Simulation summary

Crystal, Space group, System, Functional, Result, experiment
ScCrTi2O6, P1, -, r²SCAN+U, density 4.46 g/cm³; energy above competing phases 38 meV/atom, -
K3TaO4, C2/m, -, r²SCAN+rVV10, density 4.74 g/cm³; energy above competing phases 11 meV/atom; cohesive energy 5.29 eV/atom, -
BiCl3, P-31c, -, r²SCAN+D4, density 4.51 g/cm³; energy above competing phases 8 meV/atom, BiCl3 (Pna21): density 4.75 g/cm³ (printed as specific gravity)
HfGeTe, P4/nmm, -, r2SCAN, density 9.81 g/cm³; energy above competing phases 32 meV/atom; cohesive energy 4.92 eV/atom; states at Fermi level 0.11 per eV per atom, "density 9.88 g/cm³ (tetragonal, X-ray density)"
RbTi3Bi3Te, R-3m, -, r2SCAN, density 7.37 g/cm³; energy above competing phases 52 meV/atom; cohesive energy 3.46 eV/atom; states at Fermi level 0.40 per eV per atom, -
ordered Sn0.1Ge0.8Si0.1, P1, spin-restricted, r2SCAN, density 5.12 g/cm³; cohesive energy 3.87 eV/atom, -
MnPt, P4/mmm, -, r2SCAN, density 14.13 g/cm³; energy above competing phases -176 meV/atom; cohesive energy 5.21 eV/atom; states at Fermi level 0.09 per eV per atom, -
LuAlO3, R-3c, -, r²SCAN+D3, density 8.49 g/cm³; energy above competing phases 55 meV/atom, "LuAlO3 (Pnma): density 8.4 g/cm³ (298 K, Ce-activated)"